Ge_Si substitutional impurity at the interface between TiC(111) and 4H-SiC(0001̄), 0.76×10¹⁴ atoms/cm² by r²SCAN (remark: an idealized interface; this method failed its lab check on Si and Ge) => dopant energy at the interface minus that in bulk 4H-SiC 0.03 eV, electron Schottky barrier height shift, doped minus undoped -0.01 eV
TiN(001) film on InP(001) substrate, Se on the P site at the interface, 1.43×10¹⁴ atoms/cm² by HSE (remark: the reference site may not be converged; a lone dopant may differ; an idealized interface; the same calculation in r2SCAN failed its lab check on Si and Ge) => impurity segregation energy (interface minus bulk InP) -1.37 eV
Pt/GaN junction, Pt(001) on GaN(0001), with Mg_Ga at the interface, 1.42×10¹⁴ atoms/cm² by HSE (remark: the reference site may not be converged; a lone dopant may differ; an idealized interface; the same calculation in r2SCAN failed its lab check on Si and Ge) => impurity segregation energy (interface minus bulk GaN) -0.96 eV
substitutional Pb impurity (Ge or Si site) at the Si₀.₅Ge₀.₅-on-Si(001) interface, 0.84×10¹⁴ atoms/cm² by r²SCAN (remark: the alloy is an ordered stand-in) => energy of segregation from the silicon interior to the interface -0.05 eV, impurity segregation energy (interface minus bulk Si₀.₅Ge₀.₅) -0.02 eV, band offset shift (Si₀.₅Ge₀.₅ − Si) 0.00 eV